First-principles data

inverse spinel magnesium aluminate in P4₁22, No. 91 / r²SCAN+U / formation energy: -3.32 eV/atom; vs experiment: MgAl2O4 (spinel, Fd-3m): formation enthalpy = -2303.6 kJ/mol (298 K)
zinc-blende BeSe in F-43m, interstitial H / r²SCAN with HSE06 band edges / transition level above valence band (+1/-1): 1.67 eV / transition level below conduction band (+1/-1): 1.82 eV